DFT results

At the DFT-r2SCAN level, epsilon-HfH2 (I4/mmm) shows a small-sphere absorption in water over the 400–700 nm range of 17 μm²/μm³ and a small-sphere absorption in water over the 700–1350 nm range of 5.9 μm²/μm³.
At the DFT-r2SCAN level, Mo5V2Ti4 (P-1) shows an unscreened plasma frequency of 3.33 eV, a root-mean-square Fermi velocity of 2.60 ×10⁵ m/s, a λ × ρ0 of 12.8 ×10⁻¹⁶ Ω m², a minimum plasma frequency of 2.66 eV, a maximum Drude plasma frequency of 4.13 eV and a best-axis ρλ of 8.62 ×10⁻¹⁶ Ω m².